Computed values

formula; functional; result
PtTe2(0001) (P-3m1) deposited on Hf(0001) (P6_3/mmc); r²SCAN+rVV10; "work of separation W_sep 2.18 J m-2; closest atomic contact across the interface 2.77 Å; contact potential -0.0368 eV"
CaZn2As2(10-11) (P-3m1) deposited on InP(110) (F-43m), coincidence cell 3; r²SCAN+rVV10; "work of separation W_sep 0.537 J m-2; closest atomic contact across the interface 2.36 Å; dipole-induced potential shift at the interface -0.642 eV"